ZrTiSb (I4/mmm) / DFT (r2SCAN) / average net Bader charge per Zr atom: 1.19 e / average net Bader charge per Ti atom: 0.73 e / average net Bader charge per Sb atom: -1.92 e
CaSe2O5 (Pbca), C_O center, Wyckoff position 8c at (0.21, 0.21, 0.01) / r²SCAN with HSE06 band edges (remark: further charges may be stable) / ε(4+/2+) − E_v: 0.97 eV / E_c − ε(4+/2+): 3.93 eV / ε(2+/+) − E_v: 1.51 eV / E_c − ε(2+/+): 3.39 eV / ε(+/0) − E_v: 1.88 eV / E_c − ε(+/0): 3.02 eV
Zn2PN3 (Cmc21) / LAK / formation energy per atom: -0.54 eV/atom
Na2PtC2 (P-3m1), at a temperature of 600 K / DFT (r2SCAN) / κ-weighted median phonon group velocity for transport along the most conductive direction: 6.7 km/s / median lifetime of phonons carrying heat along the best-conducting direction: 2.2 ps
dzharkenite (FeSe2) / DFT (r2SCAN) / total (electronic + ionic) dielectric constant: 21.9
NbRuPd (Cmcm) / DFT (r2SCAN) / absolute value of eQV_zz/h at the ruthenium nucleus: 61.8 MHz / position of the highest-frequency peak in the ruthenium NQR spectrum: 17.7 MHz / V_zz(Pd): 5.94 ×10²¹ V/m² / Pd-site field-gradient asymmetry parameter: 0.18 / absolute value of eQV_zz/h at the palladium nucleus: 94.8 MHz / position of the highest-frequency peak in the palladium NQR spectrum: 28.3 MHz
BaB2Se4 (Cc), interstitial H, in the growth that favours it most / r²SCAN+rVV10 with HSE06 band edges (remark: further charges may be stable) / formation energy (E_F = E_g/2): 1.01 eV
ordered Cd0.25Zn0.75O (P-4m2), [001] axis strained uniaxially by -1% / hybrid DFT (HSE06) / lowest Γ-point phonon frequency excluding acoustic modes (imaginary reported as negative): 73.24 cm-1
Ga3Al3P5Sb (P3m1), neutral Al-on-Ga antisite (site 2 of 3), 36-atom cell / hybrid DFT (HSE06) / theoretical widest band gap in the vicinity of the Fermi level: 0.490 eV / theoretical ε(lowest unoccupied) − ε(highest occupied): 0.490 eV
Mg8Cu5AuGe2 (C2/m) / DFT (r2SCAN) / ρ_calc: 5.468 g cm⁻³ / average nearest-neighbor distance: 2.701 Å / lattice parameter a: 15.06 Å / cell parameter along the b axis: 4.486 Å / c: 7.794 Å / lattice angle β of the conventional cell: 99.78 degrees
CuMgScSe3 (Cmcm) / r²SCAN shifted to the HSE06 gap / refractive index extrapolated to infinite wavelength: 2.92 / high-frequency dielectric constant ε_∞: 8.55 / 589 nm refractive index: 3.37 / birefringence in the long-wavelength limit: 0.060 / optical birefringence at 589 nm: 0.139 / direct absorption edge (α = 1 μm⁻¹): 1.66 eV
CsPbSiO3F (P-6m2) / r²SCAN-L / theoretical band gap: 3.59 eV
Mn3CoRh2As3 (Amm2) / DFT (r2SCAN) / elastic modulus c44: 51.6 GPa / elastic modulus c55: 55.7 GPa / elastic modulus c66: 44.8 GPa
L12 VPd3, [111] axis strained uniaxially by +1.5% / hybrid DFT (HSE06) (remark: not the ground state) / near-Fermi-level density of states (DOS, window half-width ≈ 0.2 eV): 0.704 states/eV per atom / spin polarisation of the electronic states near the Fermi level: 34.63 % / largest atomic spin magnetic moment: 2.208 μ_B
Mg3HfAu4 (P4/mmm) / PET-OMAD-S (machine-learned potential) / formation energy per atom: -0.58 eV/atom
Zr2Sn2PtS10 (P-3m1), at 0.5 GPa / HSE06+D3(BJ) / lowest Γ-point phonon frequency excluding acoustic modes (imaginary reported as negative): 20.70 cm-1